{"compound": "As2Cu2SSe", "space_group": "P2_1/c", "system": "2 + 2 superlattice", "method": "r2SCAN", "mean interatomic distance between sulfur and its 4 nearest neighbouring atoms [Å]": 2.278, "mean interatomic distance between selenium and its 4 nearest neighbouring atoms [Å]": 2.404}